Sr$_4$Sb$_2$O (I4mm)
functional: r2SCAN+rVV10
magnetic moment per formula unit: 0.00 μB

TiNbCrN3 (P-3m1)
functional: DFT-r2SCAN
remark: another spin order may be lower
magnetic moment per formula unit: 2.55 μB

ilmenite-type ZnTiO$_3$ (R-3)
functional: HSEsol
magnetic moment per formula unit: 0.00 μB

Y6WO12 (R-3)
functional: r2SCAN+rVV10
magnetic moment per formula unit: 0.00 μB

BaMoF$_6$ (R-3m)
functional: DFT-HSE06
remark: another spin order may be lower
magnetic moment per formula unit: 2.0 μB

La$_2$MgGeO$_6$ (Fm-3m)
functional: DFT-r2SCAN
magnetic moment per formula unit: 0.00 μB

Sc$_2$Zr$_2$Tl$_4$C$_3$ (R-3m)
functional: DFT-r2SCAN
magnetic moment per formula unit: 0.00 μB

CuMgO2 (C2/m)
functional: DFT-r2SCAN
magnetic moment per formula unit: 0.00 μB

CaV2O6 (C2/m)
functional: DFT-r2SCAN
magnetic moment per formula unit: 0.00 μB

FeCoPtNi (Pmmm)
functional: DFT-PBE
magnetic moment per formula unit: 5.51 μB

Rb$_3$LuBr$_6$ (R-3c)
functional: DFT-PBE
magnetic moment per formula unit: 0.00 μB

CoCrO$_3$ (R-3)
functional: DFT-HSE06
magnetic moment per formula unit: 0.00 μB

Tl2MoCl6 (Fm-3m)
functional: DFT-PBEsol
remark: another spin order may be lower
magnetic moment per formula unit: 2.00 μB

delafossite CuAlO$_2$ (R-3m)
functional: DFT-HSE06
magnetic moment per formula unit: 0.00 μB

V3SiC2 (P63/mmc)
functional: DFT-r2SCAN
magnetic moment per formula unit: 0.00 μB

langasite-type La$_3$Ga$_5$SnO$_{14}$
functional: DFT-r2SCAN
magnetic moment per formula unit: 0.00 μB